Simulation summary

1. Cu3Co [Pm-3m, no. 221]: DFT-PBEsol unit cell volume (4 atoms) 44.47 Å³
2. LiGaO2 [I-42d]: WC unit-cell volume (16 atoms) 174.9 Å³, volume per atom 10.93 Å³
3. B27 hafnium monoboride: DFT-r2SCAN unit-cell volume (8 atoms) 102.9 Å³
4. In2SiS [R-3m, no. 166]: PET-MAD-S 1.6 (machine-learned potential) unit-cell volume (hexagonal axes) 262.1 Å³, number of atoms in the cell 12
5. Pt4AlSi3 [Pm]: DFT-r2SCAN volume of the unit cell (8 atoms) 121.1 Å³, volume per atom 15.14 Å³
6. MgCd5S3Te3 [P3m1, no. 156]: MS2 unit-cell volume (Z = 1) 354.6 Å³
7. CaCuZn2Se4 [I-42m]: DFT (LDA) cell volume 378.5 Å³, number of formula units Z 2
8. Ca2MnF6 [P4_2/mnm, no. 136]: r2SCAN+U volume of the unit cell 268.4 Å³, number of formula units Z 2, volume per atom 14.91 Å³
9. Zr3TiNb2N6 [C2/m]: r2SCAN+D3(BJ) unit cell volume (24 atoms) 266.4 Å³
10. CuScO2 (copper scandium oxide) [P4/mmm, no. 123]: PBE+D3(BJ) cell volume V 41.66 Å³, number of atoms in the cell 4
11. SrLaI4 [C2/c, no. 15]: PET-OMat-S (machine-learned potential) volume of the unit cell (Z = 4) 969.1 Å³
12. ZnSnN2 (zinc tin nitride) [R3m, no. 160]: PET-OMat-S (machine-learned potential) cell volume V (hexagonal axes, Z = 3) 168.3 Å³, volume per atom 14.03 Å³